Computed values

Within PBEsol, the Ba(Sr) defect in SrRh2B2 (Fddd) (1 in 8) is found to have an electronic density of states near the Fermi level (within about 0.4 eV) of 0.245 states/eV per atom.

Holes in Sr(NO3)2 (Pa-3) was studied in HSE06 with spin–orbit coupling (remark: The holes are so heavy that they may hop rather than move in bands, which the calculation assumes), where its thermoelectric power (TEP) at room temperature with doping of 1e+18 per cubic centimetre equals 798 uV/K, its thermoelectric power (TEP) at room temperature with doping of 1e+19 per cubic centimetre equals 599 uV/K, its thermoelectric power (TEP) at room temperature with doping of 1e+20 per cubic centimetre equals 400 uV/K and its thermoelectric power (TEP) at room temperature with doping of 1e+21 per cubic centimetre equals 199 uV/K.

Within r2SCAN+rVV10 shifted to the HSE06 gap, C19H13N3 (P-1) is found to have a refractive index at 589 nm for light polarized at 40° to b of 1.68, a refractive index for 589 nm light polarised at an angle of 48° to the a-axis of 1.81 and a refractive index for 589 nm light polarised at an angle of 44° to the a-axis of 2.58.

Within r2SCAN, BaSbO(BO3) (Pnma) is found to have a density-of-states mass of conduction electrons of 1.5 m0, a conduction-band effective DOS at room temperature of 4.7e+19 per cm³, an energy separation to the next conduction band of 0.00 eV, a hole effective mass mp* of 2.2 m0, a hole density-of-states effective mass of 11 m0 and a hole effective density of states (Nv) at room temperature of 8.7e+20 per cm³.